With MS2, we obtain for CuIrAl<sub>4</sub> in P4/mmm, No. 123 (1 + 1 superlattice) (remark: doubtful: it includes the strain energy of another functional's geometry) a ΔH<sub>f</sub> of -0.39 eV per atom.

Calculations on LaSc<sub>2</sub>N in R-3m, No. 166 with rev-vdW-DF2 yield a ΔH<sub>f</sub> of -0.95 eV per atom.